formula, space group, method, result
PdTiTe4, P2/m, r²SCAN+rVV10, layer exfoliation energy 22.4 meV/Å^2; energy cost per atom of exfoliating a layer 99 meV per atom; monolayer density of states at the Fermi level 0.59 per eV per atom; monolayer WF 4.90 eV; layer thickness between outermost atomic planes 3.36 Å
Mg(NO3)2·2H2O, P21/c, r²SCAN+rVV10, layer exfoliation energy 23.4 meV/Å^2; energy cost per atom of exfoliating a layer 39 meV per atom; rigid-layer exfoliation energy 52.1 meV/Å^2; monolayer ionization energy 7.35 eV
ordered Bi2Se1.5S1.5, Pmc21, r²SCAN+D4, layer exfoliation energy 27.2 meV/Å^2; non-dispersion part of the exfoliation energy 14.74 meV/Å^2
Mn2Ga2S5, P-3m1, r²SCAN+rVV10, layer exfoliation energy 16.7 meV/Å^2